First-principles data

Formula; Symmetry; System; Theory; Result
Ti3Ru4Ge; Pmmm; neutral Ge vacancy, Ge-rich; r²SCAN; "E_f (unrelaxed) 3.37 eV; Δμ_tot 0.0 Bohr magnetons"
Ag2Sc2PaS6; C2/m; -; HSE; calculated electronic band gap 1.60 eV
Pr3NbO4Cl6; P63/m; (11-20) surface, ending in Cl (out of OCl) over Cl, Cl, Cl (out of PrCl), Pr (out of PrCl), Pr, O (out of OCl) and OCl; r²SCAN; change in distance of the outermost Cl atoms from the slab midplane on relaxation 0.29 angstrom
Ca1.25Sr3.75Si3; I4/mcm; random alloy; r²SCAN; "alloy formation energy relative to the end members 11.2 meV per atom; alloy interaction parameter 0.095 eV per shared site; ρ 3.10 g/cm3; excess volume relative to Vegard's law 0.1 %"